When electron carriers in chalcopyrite AgGaSe2 is calculated with r2SCAN + spin-orbit coupling, the Seebeck coefficient at 900 K (doping 1e+18 per cm³) is -349 μV/K, the Seebeck coefficient at 900 K (doping 1e+19 per cm³) is -176 μV/K and the Seebeck coefficient at 900 K (doping 1e+20 per cm³) is -63 μV/K. When Ta5Fe (space group P4/mmm) (-1.2% biaxial strain in the (100) plane) is calculated with mBEEF, the magnetic moment is 0.10 μB per atom. In experiments on BaIrO3 (3C), the Debye temperature is 335 K (calorimetric, low-temperature specific heat). We ran vdW-DF3-opt2 on cubic perovskite BaIrO3 and found that its longitudinal speed of sound is 5.32 km/s, its transverse speed of sound is 2.72 km/s and its Debye temperature is 385 K. When YPd3P2 (space group C2/m) is calculated with r2SCAN, the volume is 16.4 Å³ per atom. We ran r2SCAN + spin-orbit coupling on electron carriers in 1T-TiS2 (remark: The undoped crystal's own electrons and holes change the coefficient by 10 μV/K or more up to 10¹⁹ per cm³ at 300 K, up to 10²⁰ at 600 K and up to 10²¹ at 900 K, and the second set's often at heavier doping and lower temperature too. Those values, of which some even have their sign reversed, hang on the gap, and on giving electrons and holes the same relaxation time. r2SCAN usually makes a gap too narrow. HSE06 gives these bands a gap of 0.57 eV) and found that its Seebeck coefficient at 600 K (doping 1e+18 per cm³) is 64 μV/K, its Seebeck coefficient at 600 K (doping 1e+19 per cm³) is 31 μV/K, its Seebeck coefficient at 600 K (doping 1e+20 per cm³) is -184 μV/K and its Seebeck coefficient at 600 K (doping 1e+21 per cm³) is -130 μV/K. When Se49As28Ga12Ge11 glass is calculated with r2SCAN with HSE06's shift (remark: a learned potential made the glass), the refractive index at 1550 nm is 2.993. When TiNbNiAu (space group P4mm) is calculated with r2SCAN, the states at Fermi level with spin-orbit coupling is 0.50 per eV per atom. When Ag5SiS4 (space group Pmmn) is calculated with r2SCAN, the colour CIELAB (L*) is 52, the colour CIELAB (a*) is 3, the colour CIELAB (b*) is -5 and the colour CIELAB (C*) is 6. We ran HSE06 + spin-orbit coupling on the Ge/Zn0.5Mg0.5S0.1875Se0.8125 heterojunction on a (110) GaAs substrate (remark: this method failed a lab check: barrier for electrons) and found that its electron barrier from the first layer into the second is 0.284 eV. When ZrPd4Zn5 (space group P4/mmm) is calculated with r2SCAN (remark: elastically unstable), the density is 9.48 g/cm³. We ran r2SCAN on CrFePd6 (space group P4/mmm) and found that its log moment slope with log volume is 0.48 and its hydrostatic bulk modulus is 173 GPa. We ran HSE06 on Ru substituting for Ta (site 2 of 2) in Ta3N5 (space group Cmcm) (1 in 18) and found that its calculated widest gap near the Fermi level is 1.437 eV, its calculated gap between filled and empty levels is 1.437 eV, its net spin moment of the cell is 3 μB and its largest spin moment on one atom is 1.659 μB. We ran r2SCAN+rVV10 on a cubic Si(111)/sillenite Bi12GeO20(110) junction and found that its shortest distance across is 1.64 Å. When Te2Se (space group P63mc) is calculated with r2SCAN + spin-orbit coupling (remark: The undoped crystal's own electrons and holes change the coefficient by 10 μV/K or more up to 10¹⁹ per cm³ at 600 K and up to 10²⁰ at 900 K, and the second set's often at heavier doping and lower temperature too. Those values, of which some even have their sign reversed, hang on the gap, and on giving electrons and holes the same relaxation time. r2SCAN usually makes a gap too narrow. HSE06 gives these bands a gap of 0.41 eV), the undoped Seebeck coefficient with scattering by density of states (300 K) is -503 μV/K, the undoped Seebeck coefficient with scattering by density of states (600 K) is -247 μV/K and the undoped Seebeck coefficient with scattering by density of states (900 K) is -161 μV/K. We ran r2SCAN on V3RhN (space group Pm-3m) and found that its density is 7.55 g/cm³, its energy above competing phases is 78 meV/atom, its cohesive energy is 5.60 eV/atom and its states at Fermi level is 0.66 per eV per atom. When Sn2TaSe4Te2 (space group C2/m) is calculated with PBEsol, the formation energy is -0.36 eV per atom. Experimentally, unstrained Rb2FeF5 (Pnma) has an ordered moment of 3.5 μB (for Fe, extrapolated to 0 K). When Rb2FeF5 (space group P4/mmm) (+3% uniaxial strain along [001]) is calculated with HSE06, the largest spin moment on one atom is 4.318 μB, the energy relative to the unstrained cell is 4.268 meV/atom and the uniaxial stress, positive in tension is 2.360 GPa. When Y5CN4 (space group R-3m) is calculated with r2SCAN, the mean Bader basin volume (Y) is 13.2 Å³, the mean Bader basin volume (C) is 18.9 Å³ and the mean Bader basin volume (N) is 16.4 Å³. When chalcopyrite CdSnAs2 (space group I-42d) is calculated with r2SCAN, the volume is 28.4 Å³ per atom. When TiSb on Si(001) is calculated with r2SCAN with HSE06 band edges (remark: this method failed its lab check), the electron barrier is 0.40 eV and the hole barrier is 0.72 eV. We ran r2SCAN on the (101) surface of RbZn4(BO3)3 (space group P2/c) (ending in 2 O over Zn and B, from the bulk band edges) and found that its surface ionization energy is 6.70 eV. When KCu2H3Se2O10 (space group C2/m) is calculated with HSE06, the sizes of the largest moments within atomic spheres (Cu) is 0.79 μB. We ran r2SCAN+rVV10 with HSE06 band edges on a H interstitial in BaLaAgSe2S (space group Cmcm) (growth conditions giving the lowest defect formation energy) and found that its formation energy with Fermi level at valence band top (charge +1) is 0.54 eV, its formation energy with Fermi level at valence band top (charge 0) is 2.25 eV and its formation energy with Fermi level at valence band top (charge -1) is 3.51 eV. When SrLa2InN (space group P4/mmm) is calculated with r2SCAN+rVV10, the volume is 27.3 Å³ per atom. When NaLiNpF6 (space group P-31c) is calculated with HSE06, the calculated band gap is 4.20 eV. We ran mBEEF on Mg6SSeTe4 (space group P3m1) (under +3.38% shear between [0001] and [11-20]) and found that its electron effective mass is 0.32 electron masses. When Ca2AuZn3Al4 (space group P-4m2) is calculated with r2SCAN, the states at the Fermi level is 0.35 per eV per atom. When Cu2WSe4 (space group I-42m) (at 300 K) is calculated with r2SCAN+rVV10, the median speed (heat carriers along the worst direction) is 1.0 km/s and the median lifetime (heat carriers along the worst direction) is 47 ps. When Ca3GaN3 (space group P63/m) is calculated with HSE06, the calculated least direct gap is 2.14 eV and the calculated band gap with spin-orbit coupling is 1.86 eV. When LaIrC (space group P42/mmc) is calculated with r2SCAN, the electrons per atom (filled shells, La 5d) is 1.9, the band centre from the Fermi level (filled shells, La 5d) is -2.99 eV, the electrons per atom (filled shells, La 4f) is 0.2, the band centre from the Fermi level (filled shells, La 4f) is -1.99 eV, the electrons per atom (filled shells, Ir 5d) is 7.7 and the band centre from the Fermi level (filled shells, Ir 5d) is -2.66 eV. When ordered Mg0.5Zn0.5GaAlO4 (space group Imm2) is calculated with SevenNet-0 (machine-learned potential), the elastic Debye temperature is 614.0 K. When Ti4Ta4CrMo (space group P-1) (-3.6% equibiaxial strain in (001)) is calculated with PET-MAD-S 1.6 (machine-learned potential), the volume is 16.1 Å³ per atom.